At the r2SCAN+U+rVV10 level, Na2HgMnI6 [R3] shows a field gradient Vzz (Mn) of -0.181 ×10²¹ V/m², a field gradient's asymmetry (Mn) of 0.00, a quadrupole coupling size (Mn) of 1.44 MHz and a highest NQR line (Mn) of 0.433 MHz.

According to r2SCAN with HSE06 band edges, a chlorine-for-oxygen substitution in scheelite-type LaAsO4 (under the most favorable growth conditions for the defect) has a formation energy with Fermi level at valence band top (charge +1) of -1.00 eV, a formation energy with Fermi level at valence band top (charge 0) of 3.28 eV and a formation energy with Fermi level at valence band top (charge -1) of 7.02 eV.

According to r²SCAN, a defect pair of a magnesium vacancy and a fluorine-for-oxygen substitution in periclase (MgO) has a binding energy (positive if they attract) (F_O(+1) + v_Mg(0) → F_O–v_Mg(+1)) of 0.75 eV, a binding energy (positive if they attract) (F_O(+1) + v_Mg(-1) → F_O–v_Mg(0)) of 1.10 eV and a binding energy (positive if they attract) (F_O(+1) + v_Mg(-2) → F_O–v_Mg(-1)) of 1.47 eV.

According to r2SCAN+rVV10 shifted to the HSE06 gap, SrAsS3 [P1] has a calculated onset above band gap of 0.11 eV, an onset of direct absorption at 10 per μm of 3.17 eV, a direct absorption at 589 nm of 0.00 per μm and an efficiency of an ideal solar cell 0.5 μm thick by direct absorption of 9.3 %.

At the r2SCAN shifted to the HSE06 gap level, K4CoIr3S8 [R-3m] shows a calculated onset above band gap of 0.11 eV, an onset of direct absorption at 10 per μm of 2.44 eV, a direct absorption at 589 nm of 1.5 per μm and an efficiency of an ideal solar cell 0.5 μm thick by direct absorption of 21.0 %.

According to r2SCAN+rVV10, a bilayer of CuSe2Br (remark: this method failed a lab check: normal stiffness) has a normal stiffness of 48.8 GPa/nm.

At the r²SCAN level, Ti4VPd [C2/m] shows an elastic constant (C46) of 2.0 GPa.

According to SG4, RhCu5 [P4/mmm] has a volume of 12 Å³ per atom.

According to r2SCAN+U, spinel CdFe2O4 [Fd-3m] (at 600 K) has a median free path (heat carriers) of 32 nm, a median speed (heat carriers) of 3.0 km/s and a median lifetime (heat carriers) of 8.7 ps.

At the HSE06 level, a defect pair of a nitrogen-for-oxygen substitution and a boron-for-silicon substitution in low quartz (SiO2) (remark: B_Si–N_O(+3) may not be converged; B_Si–N_O(+2) has rearranged away from the named sites; the host may rearrange around B_Si–N_O(+2); the host may rearrange around B_Si–N_O(+3)) shows a transition level above valence band (+3/+2) of 0.14 eV and a transition level below conduction band (+3/+2) of 7.64 eV.

According to r2SCAN+rVV10, Tl5I4Cl [I4] has a distance to the next valence band of 0.20 eV.

According to HSE06, with r2SCAN's spin-orbit correction, PtP2 [C2/c] has a calculated band gap in the cell of 0.58 eV.